HSE06 run on L12 FeCu₃ (remark: not the ground state) finished: unit cell volume = 49.96 Å³, number of atoms in the cell = 4
r²SCAN run on Pd₂As₃Se (P2₁, no. 4) finished: unit cell volume (Z = 2) = 225.2 Å³